ScPbSe2 in P4/mmm by vdW-DF-cx → DOS within ~0.4 eV of E_F 0.633 states/eV per atom
Nb7Fe6 in R-3m by WC → DOS within ~0.4 eV of E_F 1.163 states/eV per atom, spin polarization near E_F -13.60 %, maximum site-projected spin moment 1.086 μB